IrAl5 (Pmmm) / HSE06 hybrid DFT / volume of the conventional unit cell (Z = 1) 90.21 Å³ / volume per atom 15.04 Å³
HfSiC$_{2}$ (R3m, rhombohedral) / SevenNet-l3i5 (machine-learned potential) / volume of the conventional unit cell (hexagonal axes) 162.9 Å³ / number of atoms in the cell 12
ZnAl6SiP8 (Imm2) / LAK / volume of the conventional unit cell (32 atoms) 655.4 Å³
La$_{2}$NiPdZn (Imm2, orthorhombic) / HSE12s / volume of the conventional unit cell (10 atoms) 220.9 Å³ / volume per atom 22.09 Å³
W$_{3}$Ge (P4/mmm, tetragonal) / PET-OMAD-S (machine-learned potential) / volume of the conventional unit cell (Z = 1) 61.19 Å³
tetragonal SrTiO3 (I4/mcm) / SCAN / volume of the conventional unit cell (20 atoms) 238.2 Å³
Cr$_{4}$Pd (Fmmm, orthorhombic) / HSEsol / volume of the conventional unit cell (20 atoms) 233.5 Å³ / volume per atom 11.67 Å³
MgIn$_{2}$Ga (P4/nmm, tetragonal) / GGA-PBE / volume of the conventional unit cell 189.2 Å³ / number of formula units Z 2 / volume per atom 23.65 Å³
SrCaAsBr (R3m) / r2SCAN meta-GGA / volume of the conventional unit cell (hexagonal axes, 12 atoms) 370.1 Å³
LaInSe$_{3}$ (Pnma, orthorhombic) / r²SCAN+rVV10 / volume of the conventional unit cell 527.2 Å³ / number of formula units Z 4 / volume per atom 26.36 Å³
Tl2MnSb2S6 (C2/m) / r²SCAN+rVV10 / volume of the conventional unit cell 539.9 Å³ / number of atoms in the cell 22
RhAgCuAl$_{5}$ (P3m1, trigonal) / MS-PBEl / volume of the conventional unit cell (8 atoms) 125.0 Å³
Yb$_{3}$BiRu$_{4}$O$_{14}$ (R$\bar{3}$m, rhombohedral) / r2SCAN meta-GGA / volume of the conventional unit cell (hexagonal axes, 66 atoms) 785.4 Å³ / volume per atom 11.90 Å³
Pb$_{2}$SnS$_{3}$ (Pmmn, orthorhombic) / HSE06 hybrid DFT / volume of the conventional unit cell (Z = 2) 322.4 Å³
Mn4P2S (R-3m) / r²SCAN+rVV10 / volume of the conventional unit cell (hexagonal axes) 345.7 Å³ / number of formula units Z 3 / volume per atom 16.46 Å³
PdAg$_{7}$ (Fm$\bar{3}$m, cubic) / r2SCAN meta-GGA / volume of the conventional unit cell (32 atoms) 541.4 Å³